- melt-quenched amorphous aluminum boron barium yttrium oxide (B/(Al+B+Ba+Y) = 0.29, Ba/(Al+B+Ba+Y) = 0.18, Y/(Al+B+Ba+Y) = 0.17): r2SCAN with HSE06's shift (remark: a learned potential made the glass) theoretical Tauc gap 6.013 eV, refractive index at 633 nm 1.702
- melt-quenched amorphous ZrYHfON (20.1 at.% Zr, 12.5 at.% Y, 5.3 at.% Hf, 47.2 at.% O and 14.9 at.% N): r2SCAN with HSE06's shift (remark: a learned potential made the glass) theoretical Tauc gap 3.636 eV, refractive index at 633 nm 2.266
- melt-quenched amorphous aluminum silicon titanium hafnium oxide (Si/(Al+Si+Ti+Hf) = 0.25, Ti/(Al+Si+Ti+Hf) = 0.23, Hf/(Al+Si+Ti+Hf) = 0.2): r2SCAN with HSE06's shift (remark: a learned potential made the glass) theoretical Tauc gap 4.332 eV, refractive index at 633 nm 1.869
- melt-quenched amorphous B-Al-O (cation ratio B:Al = 61:39): r2SCAN with HSE06's shift (remark: a learned potential made the glass) theoretical Tauc gap 6.885 eV, refractive index at 633 nm 1.539
- melt-quenched amorphous Te-As-Ge-S (26 at.% As, 21 at.% Ge and 5 at.% S, balance Te): r2SCAN with HSE06's shift (remark: a learned potential made the glass; this method failed a lab check: Tauc gap, between like materials) theoretical Tauc gap 0.728 eV
- melt-quenched amorphous SiAlON (20.8 at.% Si, 19.2 at.% Al, 39 at.% O and 21 at.% N): r2SCAN with HSE06's shift (remark: a learned potential made the glass) theoretical Tauc gap 5.374 eV, refractive index at 633 nm 1.746
- melt-quenched amorphous boron silicon sodium oxide (Si/(B+Si+Na) = 0.34, Na/(B+Si+Na) = 0.22): r2SCAN with HSE06's shift (remark: a learned potential made the glass) theoretical Tauc gap 6.951 eV, refractive index at 633 nm 1.447
- melt-quenched amorphous lanthanum niobium hafnium oxide (Nb/(La+Nb+Hf) = 0.34, Hf/(La+Nb+Hf) = 0.28): r2SCAN with HSE06's shift (remark: a learned potential made the glass) theoretical Tauc gap 4.595 eV, refractive index at 633 nm 2.098
- melt-quenched amorphous aluminum silicon phosphorus lithium oxide (Si/(Al+Si+P+Li) = 0.29, P/(Al+Si+P+Li) = 0.15, Li/(Al+Si+P+Li) = 0.09): r2SCAN with HSE06's shift (remark: a learned potential made the glass) theoretical Tauc gap 6.505 eV, refractive index at 633 nm 1.564
- melt-quenched amorphous aluminum boron phosphorus oxide (B/(Al+B+P) = 0.35, P/(Al+B+P) = 0.13): r2SCAN with HSE06's shift (remark: a learned potential made the glass) theoretical Tauc gap 6.746 eV, refractive index at 633 nm 1.541
- amorphous Ge11Te71Se18: r2SCAN with HSE06's shift (remark: a learned potential made the glass; this method failed a lab check: Tauc gap, between like materials) theoretical Tauc gap 0.688 eV
- melt-quenched amorphous IGTO (Sn:Ga:In = 54:30:16): r2SCAN with HSE06's shift (remark: a learned potential made the glass) theoretical Tauc gap 2.433 eV, refractive index at 633 nm 2.037
- amorphous Si52Mg48 oxynitride with 41% N: r2SCAN with HSE06's shift (remark: a learned potential made the glass) theoretical Tauc gap 4.914 eV, refractive index at 633 nm 1.779
- melt-quenched amorphous HZO (Zr:Hf = 58:42): r2SCAN with HSE06's shift (remark: a learned potential made the glass) theoretical Tauc gap 5.136 eV, refractive index at 633 nm 2.170
- melt-quenched amorphous lanthanum zirconium titanium oxide (Zr/(La+Zr+Ti) = 0.31, Ti/(La+Zr+Ti) = 0.29): r2SCAN with HSE06's shift (remark: a learned potential made the glass) theoretical Tauc gap 4.622 eV, refractive index at 633 nm 2.160
- melt-quenched amorphous SiCaBON (26.5 at.% Si, 10.8 at.% Ca, 4.1 at.% B, 35.7 at.% O and 22.8 at.% N): r2SCAN with HSE06's shift (remark: a learned potential made the glass) theoretical Tauc gap 5.192 eV, refractive index at 633 nm 1.764